Calculated properties

tetragonal MgGeAs₂ (space group I4̄2d), +2.4% biaxial strain parallel to (100), zero out-of-plane strain by HSE06 -> mean distance to the closest neighbouring atom 2.516 Å, min. Mg–1NN distance 2.657 Å, maximum first-shell bond length around magnesium 2.662 Å
monoclinic Zn₂Ge₂P₃Sb (space group C2), ε = -3.6% along [010], all other strain components zero by HSE06 -> mean distance to the closest neighbouring atom 2.361 Å, min. Sb–1NN distance 2.564 Å, maximum first-shell bond length around antimony 2.571 Å
cubic Al₂MnV (space group F4̄3m), ε = -3% along [110], all other strain components zero by HSE06 -> mean distance to the closest neighbouring atom 2.464 Å, min. V–1NN distance 2.432 Å, maximum first-shell bond length around vanadium 2.581 Å
rhombohedral Al₅N₂As₃ (space group R3m), at the lattice parameters of Ga₅N₂As₃ by r2SCAN -> mean distance to the closest neighbouring atom 2.142 Å, mean radius of the first coordination shell around the aluminum site 2.239 Å
tetragonal TaYSb (space group P4/nmm), at the lattice parameters of YHfSb by r2SCAN -> mean distance to the closest neighbouring atom 3.015 Å, mean bond length between the Ta site and its 8 nearest neighbours 2.990 Å
Cu3Au-type InNi₃, under +1.5% shear between [001] and [110] by r2SCAN -> mean distance to the closest neighbouring atom 2.602 Å, min. Ni–1NN distance 2.602 Å, maximum first-shell bond length around nickel 2.629 Å
monoclinic ZrScLa₂P₄ (space group P2/m), at the lattice parameters of Y₂ScZrP₄ by r2SCAN -> mean distance to the closest neighbouring atom 2.685 Å, mean bond length between the La site and its 6 nearest neighbours 2.861 Å
tetragonal Pd₂Ta₃ (space group I4/mmm), +3% biaxial strain parallel to (100), zero out-of-plane strain by r2SCAN -> mean distance to the closest neighbouring atom 2.788 Å, min. Pd–1NN distance 2.755 Å, maximum first-shell bond length around palladium 3.387 Å